PrRbSe2 in R-3m, No. 166, calculated at 300 K by r2SCAN+rVV10 → Λ_median of heat-carrying phonons 17 nm, median speed of heat-carrying phonons 1.7 km s⁻¹, median τ_ph (heat carriers) 9.6 ps
GaZn11Y in C2/m, No. 12 by r2SCAN meta-GGA → shortest Zn–Zn distance 2.52 angstrom, nearest-neighbour Zn–Ga distance 2.58 angstrom, nearest-neighbour Y–Zn distance 3.11 angstrom